Rh (001)/Pb-ended PbTiO3 (100) interface | r²SCAN+rVV10 (remark: this method failed a lab check: a work of adhesion's change between two substrates) | work of separation 1.36 J/m² | work of adhesion (at most twice the metal's surface energy) 1.36 J/m² | contact angle 124 degrees